DFT results

Compound  Functional  Remark  S_vib at T = 300 K [k_B per atom]  Zero-point energy (ZPE) [meV per atom]
amorphous Ta82Zr18 oxide  r²SCAN+rVV10  a learned potential made the glass  2.42  71.3
CoNbP metallic glass (atomic ratio Co:Nb:P = 74:8:18)  DFT-r2SCAN  a learned potential made the glass  3.38  40.1
a-Ta22Hf7.7O70.3  r²SCAN+rVV10  a learned potential made the glass  2.45  70.8
a-Si13.2Hf12.5La9.1O65.2  r²SCAN+rVV10  a learned potential made the glass  2.32  78.0